First-principles data

tetragonal Ti$_4$SrBa$_3$O$_{12}$ (I4mm) | r2SCAN meta-GGA | unit-cell volume: 508.4 Å³ | number of formula units Z: 2
PbHg3SeTe3 (Pmm2) | HSE06 hybrid DFT | unit-cell volume (8 atoms): 293.2 Å³ | volume per atom: 36.65 Å³